Simulation summary

Compound  Symmetry  Functional  Result
triclinic C₆H₆Cl₂N₂O  P-1, #2  r2SCAN+D3(BJ)-ATM  conventional cell volume 380.5 Å³; number of formula units Z 2; volume per atom 11.19 Å³
trigonal CaYCu₂Ge₂  P-3m1, #164  PBEsol  cell volume V (6 atoms) 114.2 Å³
trigonal CaMg₂Bi₂  P-3m1, #164  LDA  unit-cell volume 141.9 Å³; number of atoms in the cell 5
trigonal Bi₄Te  P3m1, #156  r2SCAN+rVV10  volume of the unit cell (15 atoms) 525.9 Å³
monoclinic Sc₃AlN₄  P2/c, #13  PBEsol  volume of the conventional unit cell 168.5 Å³; number of formula units Z 2
In2Al2NAs3  P3m1  vdW-DF-C09  cell volume (Z = 1) 180.1 Å³
monoclinic H₂Al₂TeSeO₁₀  C2, #5  SCAN+rVV10  unit cell volume (Z = 2) 343.9 Å³
tetragonal NaLiIn₂Te₄  I-4, #82  r2SCAN  volume of the conventional unit cell 577.3 Å³; number of formula units Z 2
monoclinic BaCo₂O₄  P2₁, #4  r2SCAN+U  cell volume V 220.6 Å³; number of formula units Z 2
SrThF6  Fm-3m  HISS  cell volume 806.5 Å³; number of formula units Z 4
trigonal BaIrSbO₆  P312, #149  r2SCAN  unit-cell volume (Z = 1) 140.4 Å³
Y3Se2  P-3m1  r2SCAN+rVV10  unit-cell volume (5 atoms) 131.1 Å³
Al2SnBr6  R3  r2SCAN+D3(BJ)  unit cell volume (hexagonal axes, 27 atoms) 888.5 Å³
tetragonal ScPd₅S  P4/mmm, #123  r2SCAN  cell volume (7 atoms) 109.8 Å³
C3Si  P-4m2  LDA  unit-cell volume 31.59 Å³; number of atoms in the cell 4
monoclinic TaZrTi₂Si₄  Pm, #6  PBEsol  volume of the conventional unit cell (Z = 1) 122.8 Å³; volume per atom 15.36 Å³